We ran G0W0 with the Bethe-Salpeter equation (from r²SCAN) on Y23AgAl8O48 (Pm) and found that its computed optical gap E_opt from G_0W_0 plus the Bethe-Salpeter equation is 2.53 eV and its computed exciton binding energy included in the optical gap is 1.06 eV.